Calculated properties

Q: What does DFT-r2SCAN give for Sn substituting for Al or Ga at the Al0.25Ga0.75N/GaN(0001) interface (at a coverage of 0.95 × 10¹⁴ atoms cm⁻²)?
A: The interface segregation energy with respect to a bulk-like site in GaN is 0.05 eV and the interface segregation energy with respect to a bulk-like site in Al0.25Ga0.75N is -0.06 eV.

Q: What does DFT-r2SCAN give for Mg substituting for Ga at the Pd(001)/GaN(0001) interface (at a coverage of 0.71 × 10¹⁴ atoms cm⁻²) (remark: the reference site may not be converged; an idealized interface; this method failed its lab check on Si and Ge)?
A: The interface segregation energy with respect to a bulk-like site in GaN is -0.52 eV.

Q: What does DFT-HSE06 give for substitutional Se on the Si site at the PtSi(110)/Si(111) interface (at a coverage of 1.3 × 10¹⁴ atoms cm⁻²) (remark: an idealized interface; the same calculation in r2SCAN failed its lab check)?
A: The solute segregation energy ΔE_seg referenced to a bulk-like site in Si is -2.02 eV, the interface segregation energy with respect to a bulk-like site in PtSi is -2.52 eV, the site energy inside PtSi with respect to that inside Si is 0.50 eV and the change in n-type Schottky barrier height (doped − undoped) is -0.06 eV.

Q: What does DFT-HSE06 give for substitutional Sn on the Si site at the TiSi(111)/Si(001) interface (at a coverage of 1.12 × 10¹⁴ atoms cm⁻²) (remark: an idealized interface; the same calculation in r2SCAN failed its lab check)?
A: The solute segregation energy ΔE_seg referenced to a bulk-like site in Si is -0.54 eV, the interface segregation energy with respect to a bulk-like site in TiSi is -1.84 eV, the site energy inside TiSi with respect to that inside Si is 1.30 eV and the change in n-type Schottky barrier height (doped − undoped) is -0.01 eV.

Task: estimate the DFT-r2SCAN result for Y in place of Ti at the interface of TiSi(111) on Si(001) (0.56×10¹⁴ per cm²) (remark: an idealized interface; this method failed its lab check).
Answer: interface segregation energy with respect to a bulk-like site in TiSi -1.47 eV and change in n-type Schottky barrier height (doped − undoped) 0.01 eV

Task: estimate the DFT-HSE06 result for substitutional Al on the Si site at the Sc3Si5(11-20)/Si(001) interface (at a coverage of 1.12 × 10¹⁴ atoms cm⁻²) (remark: a nearly equal site gives another shift; the reference site may not be converged; an idealized interface; the same calculation in r2SCAN failed its lab check).
Answer: solute segregation energy ΔE_seg referenced to a bulk-like site in Si -1.25 eV, interface segregation energy with respect to a bulk-like site in Sc3Si5 0.17 eV and site energy inside Sc3Si5 with respect to that inside Si -1.42 eV

Task: estimate the DFT-HSE06 result for C in place of Ge or Si at the interface of Si0.5Ge0.5 on Si(110) (1.19×10¹⁴ per cm²) (remark: the alloy is an ordered stand-in).
Answer: solute segregation energy ΔE_seg referenced to a bulk-like site in Si -0.09 eV, interface segregation energy with respect to a bulk-like site in Si0.5Ge0.5 -0.12 eV, site energy inside Si0.5Ge0.5 with respect to that inside Si 0.02 eV and band offset shift (Si0.5Ge0.5 − Si) 0.00 eV

Q: What does DFT-r2SCAN give for substitutional Sb on the Si site at the C54-TiSi2(111)/Si(001) interface (at a coverage of 1.12 × 10¹⁴ atoms cm⁻²) (remark: the reference site may not be converged; an idealized interface; this method failed its lab check)?
A: The solute segregation energy ΔE_seg referenced to a bulk-like site in Si is -1.00 eV, the segregation energy E_seg referenced to C54-TiSi2 bulk (negative = favors interface) is -1.08 eV and the ΔE(Si → C54-TiSi2) for the dopant, bulk to bulk is 0.08 eV.

Task: estimate the DFT-r2SCAN result for Se impurity on a mixed (Ge,Si) site at the interface between Ti5Si3(0001) and Si0.5Ge0.5(111) (at a coverage of 1.88 × 10¹⁴ atoms cm⁻²) (remark: another sort of site lies lower; the contact is strongly strained; a lone dopant may differ; an idealized interface; this method failed its lab check).
Answer: interface segregation energy with respect to a bulk-like site in Si0.5Ge0.5 -2.50 eV, interface segregation energy with respect to a bulk-like site in Ti5Si3 -0.71 eV and ΔE for solute transfer (bulk Si0.5Ge0.5 → bulk Ti5Si3) -1.79 eV

Task: estimate the DFT-r2SCAN result for Tl in place of Ge at the interface of GaAs on Ge(001) (1.55×10¹⁴ per cm²).
Answer: solute segregation energy ΔE_seg referenced to a bulk-like site in Ge -0.60 eV

Task: estimate the DFT-r2SCAN result for In_Si substitutional impurity at the NiSi2(111)∥Si(111) interface, type-A orientation (at a coverage of 1.95 × 10¹⁴ atoms cm⁻²) (remark: an idealized interface; this method failed its lab check).
Answer: solute segregation energy ΔE_seg referenced to a bulk-like site in Si -0.77 eV, interface segregation energy with respect to a bulk-like site in NiSi2 -0.07 eV, site energy inside NiSi2 with respect to that inside Si -0.70 eV and change in n-type Schottky barrier height (doped − undoped) 0.04 eV

Q: What does DFT-r2SCAN give for substitutional Sb on the Si site at the NiSi(100)/Si(111) interface (at a coverage of 0.65 × 10¹⁴ atoms cm⁻²) (remark: the contact is strongly strained; the reference site may not be converged; an idealized interface; this method failed its lab check)?
A: The solute segregation energy ΔE_seg referenced to a bulk-like site in Si is -0.53 eV and the interface segregation energy with respect to a bulk-like site in NiSi is -0.87 eV.

Q: What does DFT-r2SCAN give for nitrogen occupying Ge or Si lattice sites at the interface of Si0.5Ge0.5 on (001)-oriented silicon (at a coverage of 1.69 × 10¹⁴ atoms cm⁻²) (remark: another sort of site lies lower; the alloy is an ordered stand-in)?
A: The solute segregation energy ΔE_seg referenced to a bulk-like site in Si is -0.14 eV, the interface segregation energy with respect to a bulk-like site in Si0.5Ge0.5 is -0.27 eV, the site energy inside Si0.5Ge0.5 with respect to that inside Si is 0.13 eV and the band offset shift (Si0.5Ge0.5 − Si) is 0.02 eV.

Q: What does DFT-HSE06 give for N replacing Sb at the interface between InAs and the GaSb(001) substrate (at a coverage of 1.33 × 10¹⁴ atoms cm⁻²)?
A: The interface segregation energy with respect to a bulk-like site in GaSb is -0.27 eV and the change in the band offsets of InAs relative to GaSb is 0.10 eV.

Q: What does DFT-HSE06 give for substitutional In on the Si site at the NiSi(212)/Si(001) interface (at a coverage of 1.69 × 10¹⁴ atoms cm⁻²) (remark: the contact is strongly strained; an idealized interface; the same calculation in r2SCAN failed its lab check)?
A: The solute segregation energy ΔE_seg referenced to a bulk-like site in Si is -1.46 eV, the interface segregation energy with respect to a bulk-like site in NiSi is -0.81 eV and the site energy inside NiSi with respect to that inside Si is -0.64 eV.

Task: estimate the DFT-r2SCAN result for oxygen interstitial at the PtSi(110)/Si0.5Ge0.5(111) interface (at a coverage of 0.63 × 10¹⁴ atoms cm⁻²) (remark: another sort of site lies lower; an idealized interface; this method failed its lab check).
Answer: interface segregation energy with respect to a bulk-like site in Si0.5Ge0.5 -0.94 eV and interface segregation energy with respect to a bulk-like site in PtSi -3.16 eV

Task: estimate the DFT-r2SCAN result for P in place of Si at the interface of TiN(001) on Si(001) (1.35×10¹⁴ per cm²) (remark: the reference site may not be converged; an idealized interface; this method failed its lab check).
Answer: solute segregation energy ΔE_seg referenced to a bulk-like site in Si -1.46 eV